Simulation summary

- orthorhombic BaLu$_{2}$S$_{4}$ (Pnma): DFT-r2SCAN total spin moment per formula unit 0.00 μB
- Ba2Zr3O8 (C2/m): DFT-r2SCAN total spin moment per formula unit 0.00 μB